DFT results

Within DFT (r2SCAN), GaLiN2Sr (P2/m, #10) is found to have a cell volume V (Z = 2) of 129.5 Å³ and a volume per atom of 12.95 Å³.

Within DFT (PBEsol), Se4SnTi (P2221, #17) is found to have a unit cell volume of 338.1 Å³, a number of formula units Z of 2 and a volume per atom of 28.18 Å³.

Pt2S3Se3Ta (P3m1, #156) was studied in r2SCAN+D3(BJ), where its cell volume V (Z = 1) equals 185.1 Å³.

Within r2SCAN+rVV10, Li2ZnSiTeSe3 (Pmn21) is found to have a conventional cell volume of 379.2 Å³ and a number of formula units Z of 2.